DFT results

With r2SCAN meta-GGA, we obtain for GdHSe [P-6m2] a Gd-site V_zz of 6.67 ×10²¹ V/m², an EFG asymmetry parameter η at the Gd site of 0.02, a magnitude of C_Q(Gd) of 205 MHz, a max. NQR freq. (Gd) of 102 MHz, a H-site V_zz of -0.47 ×10²¹ V/m² and an EFG asymmetry parameter η at the H site of 0.00. Calculations on GdPd [Cmcm] with r2SCAN meta-GGA yield a resistivity–mean free path product along the worst axis of 20.8 ×10⁻¹⁶ Ω m² and a transport spin polarisation of -8 %. Calculations on triclinic AgSeO3 [No. 2] with r2SCAN+rVV10 yield a hole effective mass at 12° from the normal to the ac plane of 2.0 m0, a hole effective mass along a direction 2° from [101] of 6.5 m0 and a hole effective mass along a direction 25° from [10−1] of 16 m0. With HSE06 hybrid DFT, we obtain for C_Al-V_Al in sapphire (alumina) a (3+/2+) triple donor level above the valence band of 0.22 eV, a (3+/2+) triple donor level below the conduction band of 7.89 eV, a (2+/+) double donor level above the valence band of 0.75 eV, a (2+/+) double donor level below the conduction band of 7.35 eV, a (+/0) donor level above the valence band of 1.10 eV and a (+/0) donor level below the conduction band of 7.00 eV. With r2SCAN meta-GGA, we obtain for Ba3Al(BO3)3 [R-3] a vibrational free energy at 50 K of 89 meV per atom, a vibrational free energy at 100 K of 87 meV per atom, a vibrational free energy at 200 K of 78 meV per atom, a vibrational free energy at 298 K of 63 meV per atom, a vibrational free energy at 600 K of -17 meV per atom and a vibrational free energy at 1000 K of -174 meV per atom. With GGA-PBEsol, we obtain for orthorhombic AgTlS [No. 62] (remark: without LO-TO splitting) a top zone-centre optical mode of 277 1/cm. With r2SCAN with HSE06 band edges, we obtain for a vanadium dopant on a Li site in tetragonal Na2Li(NH2)3 [No. 84] (remark: further charges may be stable) an unpaired electron count at charge +3 of 1, an unpaired electron count at charge +2 of 2, an unpaired electron count at charge +1 of 3 and an unpaired electron count at charge 0 of 4. Calculations on trigonal CaGeSeO6 [No. 163] (at 300 K) with r2SCAN meta-GGA yield a phonon frequency below which 50% of the heat is carried for a grain size of 100 nm of 113 1/cm and a phonon frequency below which 90% of the heat is carried for a grain size of 100 nm of 253 1/cm.